Calculated properties

Crystal & Symmetry & Functional & Result \\
\hline
BeCs$_2$Br$_4$ & Pnma & r2SCAN+rVV10 & a-axis electron effective mass 0.35 mₑ; effective mass of electrons along the crystallographic b axis 0.36 mₑ; conduction-band effective mass along c 0.36 mₑ \\
Ti$_2$MgO$_4$ & P2$_1$ & r2SCAN+U & electron mass 8° off the [101] direction 1.7 mₑ; effective electron mass at 22° to the a direction 5.6 mₑ; effective mass of electrons along the crystallographic b axis 29 mₑ \\
Tl2CeNpSe4 & P2/m & r2SCAN+rVV10 & effective mass of electrons along the crystallographic b axis 6.6 mₑ; electron mass 3° off the [10$\bar{1}$] direction 10 mₑ; electron mass 8° off the [101] direction 17 mₑ \\
K2TlMoCl8 & P2/m & r2SCAN+U+rVV10 & electron mass 10° off the [101] direction 2.3 mₑ; effective mass of electrons along the crystallographic b axis 4.1 mₑ; electron mass 3° off the [10$\bar{1}$] direction 9.7 mₑ \\
PdCaO$_3$ & R$\bar{3}$ & DFT (r2SCAN) & conduction-band effective mass parallel to the ab plane 3.8 mₑ; conduction-band effective mass along c 16 mₑ \\
C12H12Br2N4O3 & P21 & r2SCAN+rVV10 & effective mass of electrons along the crystallographic b axis 27 mₑ \\
KNaVO3 & C2/c & r2SCAN+U & electron mass 16° off the c-axis 3.7 mₑ; effective mass of electrons along the crystallographic b axis 8.1 mₑ; conduction-band effective mass 16° off the bc-plane normal 22 mₑ \\
AuCl & I4$_1$/amd & r2SCAN+rVV10 & conduction-band effective mass parallel to the ab plane 0.20 mₑ; conduction-band effective mass along c 0.18 mₑ \\
CoGa2TiO6 & R3 & r2SCAN+U & conduction-band effective mass parallel to the ab plane 3.5 mₑ; conduction-band effective mass along c 13 mₑ \\
HfSr$_2$O$_4$ & I4$_1$/acd & DFT (r2SCAN) & conduction-band effective mass parallel to the ab plane 0.39 mₑ; conduction-band effective mass along c 0.57 mₑ \\
Cd$_3$HgS$_4$ & Pmn2$_1$ & r2SCAN+rVV10 & conduction-band effective mass along c 0.13 mₑ; a-axis electron effective mass 0.14 mₑ; effective mass of electrons along the crystallographic b axis 0.14 mₑ \\
Sr$_2$CN$_2$F$_2$ & P$\bar{3}$m1 & DFT (r2SCAN) & conduction-band effective mass parallel to the ab plane 0.54 mₑ; conduction-band effective mass along c 0.88 mₑ \\
CoSb$_2$O$_6$ & P321 & r2SCAN+U & conduction-band effective mass parallel to the ab plane 0.24 mₑ; conduction-band effective mass along c 0.23 mₑ \\
C8H20ClCrNO3 & C2 & r2SCAN+rVV10 & electron mass 6° off the [10$\bar{1}$] direction 35 mₑ \\
Ce$_3$LaRb$_4$Se$_8$ & R$\bar{3}$m & r2SCAN+rVV10 & conduction-band effective mass parallel to the ab plane 13 mₑ \\
CuFrCl$_6$ & P$\bar{1}$ & r2SCAN+rVV10 & effective mass of electrons along the crystallographic b axis 2.5 mₑ; electron mass 13° off the [10$\bar{1}$] direction 38 mₑ \\
PuSm$_2$Sr$_3$N$_6$ & C2/m & DFT (r2SCAN) & electron mass 2° off the [101] direction 3.6 mₑ; m$_e$* along [10$\bar{1}$] 6.7 mₑ; effective mass of electrons along the crystallographic b axis 8.5 mₑ \\
PbCs$_2$Cl$_4$ & I4/mmm & r2SCAN+rVV10 & conduction-band effective mass parallel to the ab plane 0.28 mₑ; conduction-band effective mass along c 4.0 mₑ \\
Y$_2$CaSi$_3$O$_{10}$ & P$\bar{1}$ & DFT (r2SCAN) & electron mass 18° off the [01$\bar{1}$] direction 0.51 mₑ; electron mass 12° off the [1$\bar{1}$$\bar{1}$] direction 0.55 mₑ; electron mass 24° off the [111] direction 0.59 mₑ \\
Al$_2$BeS$_4$ & I$\bar{4}$2m & DFT (r2SCAN) & conduction-band effective mass parallel to the ab plane 0.35 mₑ; conduction-band effective mass along c 0.65 mₑ \\
NiSe$_2$O$_5$ & C2/c & r2SCAN+U+rVV10 & conduction-band effective mass 3° off the bc-plane normal 0.89 mₑ; effective mass of electrons along the crystallographic b axis 1.8 mₑ; electron mass 3° off the c-axis 3.1 mₑ \\
SnGeSe$_2$ & Pmn2$_1$ & r2SCAN+rVV10 & conduction-band effective mass along c 0.24 mₑ; a-axis electron effective mass 0.38 mₑ; effective mass of electrons along the crystallographic b axis 0.47 mₑ \\
TiC$_2$O$_6$ & P2$_1$/c & DFT (r2SCAN) & effective mass of electrons along the crystallographic b axis 0.87 mₑ; conduction-band effective mass 7° off the bc-plane normal 0.87 mₑ; electron mass 7° off the c-axis 1.7 mₑ \\
Co$_3$Yb$_2$O$_8$ & C2 & r2SCAN+U & effective electron mass at 5° to the a direction 50 mₑ \\